Simulation summary

3C-silver
functional: PBEsol
conventional cell volume (4 atoms): 66.63 Å³

CdPbPo2 [P212121]
functional: r2SCAN+rVV10
conventional cell volume (Z = 4): 563.2 Å³

Pb2BiVO6 [P4/mmm, #123]
functional: MACE-MPA-0 (machine-learned potential)
remark: not the ground state
conventional cell volume (10 atoms): 147.7 Å³

Hg3ZnS2Te2 [P3m1, #156]
functional: r2SCAN
conventional cell volume: 232.1 Å³
number of formula units Z: 1

LiMn3Zn2O8 [C2/c, #15]
functional: PBE+U
conventional cell volume (Z = 4): 586.9 Å³

delta′-NbN [P63/mmc]
functional: PET-MAD-S 1.6 (machine-learned potential)
conventional cell volume: 42.88 Å³
number of atoms in the cell: 4

CoNi2Cu [P4mm, #99]
functional: PET-OMat-S (machine-learned potential)
conventional cell volume (Z = 1): 44.12 Å³

Hf3Zr2C2N3 [Cm, #8]
functional: PBE
conventional cell volume: 244.5 Å³
number of atoms in the cell: 20
volume per atom: 12.23 Å³